- monoclinic MgCd₂ZnTe₄ (magnesium cadmium zinc telluride) in Pm, no. 6: DFT (PBEsol) volume of the conventional unit cell 259.1 Å³, number of atoms in the cell 8, volume per atom 32.39 Å³
- trigonal SnCu₂Zn₃O₆ (tin copper zinc oxide) in P31m, no. 157: DFT (r2SCAN) unit cell volume (Z = 1) 149.9 Å³
- tetragonal HfSi₂N₄ in I-42d, no. 122: RPBE unit-cell volume (28 atoms) 302.2 Å³
- hexagonal BiHAt₂ in P6₃/mmc, no. 194: rev-vdW-DF2 unit-cell volume (Z = 2) 248.9 Å³
- monoclinic Y₂C₃N₆ in C2/m, no. 12: r2SCANh unit cell volume 279.4 Å³, number of formula units Z 2
- tetragonal MnCo₄Ni₄ intermetallic in I4/mmm, no. 139: DFT (PBEsol) cell volume V 191.0 Å³, number of atoms in the cell 18
- B11 AgTi in P4/nmm, no. 129: vdW-DF-C09 conventional cell volume (4 atoms) 66.93 Å³
- monoclinic Fe₂Pt intermetallic in C2/m, no. 12: PET-OMat-S (machine-learned potential) volume of the unit cell 160.4 Å³, number of formula units Z 4, volume per atom 13.37 Å³